Crystal; Space group; System; Method; Result
Au₂RuY₅; Pbam; -; r2SCAN meta-GGA; "absorption of a small sphere in water (400 to 700 nm) 19 μm²/μm³; absorption of a small sphere in water (700 to 1350 nm) 6.9 μm²/μm³"
LaPd6Cu6; C2/m; neutral N interstitial, 26-atom cell; GGA-PBEsol; density of states within about 0.4 eV of the Fermi level 0.443 states/eV per atom
Cu₂Ti; P4/nmm; -; r2SCAN+rVV10; density of states within about 0.2 eV of the Fermi level 0.496 states/eV per atom
GaCuHfSc; F4̄3m; (110)-oriented surface, 9.2 Å film; HSE06 hybrid DFT; net magnetic moment 0.21 μB/atom
GaHTe; Cm; -; r2SCAN+rVV10; volume 25.7 Å³/atom
ScBe5; P6/mmm; -; r2SCAN meta-GGA; "elastic constant (C11) 232 GPa; elastic constant (C12) 62.2 GPa; elastic constant (C13) 32.2 GPa; elastic constant (C33) 281 GPa; elastic constant (C44) 140 GPa"
Mg2SnVO6; P1; at 600 K; r2SCAN+U; "median free path (heat carriers) 27 nm; median speed (heat carriers) 4.2 km/s; median lifetime (heat carriers) 5.2 ps"
Mo₃VFeMgO₁₄; P2₁; -; r2SCAN+U; "elastic constant (C44) 28.2 GPa; elastic constant (C55) 31.0 GPa; elastic constant (C66) 36.0 GPa; elastic constant (C15) 9.5 GPa; elastic constant (C25) 10.9 GPa; elastic constant (C35) 16.7 GPa"